Computed values

We ran TM on GaAlPt2Ti2Li2 (P4mm) (remark: doubtful: it includes the strain energy of another functional's geometry) and found that its energy of mixing from LiTiPtGa and LiTiPtAl in the P4/nmm structure is 1.808 meV/atom.